MgAg5Ga (No. 123) was studied in DFT-r2SCAN, where its energy above the ground-state hull equals 69 meV atom⁻¹, its energy of cohesion equals 2.71 eV per atom, its D(EF) equals 0.30 per eV per atom, its band-structure Sommerfeld coefficient γ_band equals 4.97 mJ/(mol K²) and its calculated density equals 8.27 g/cm^3.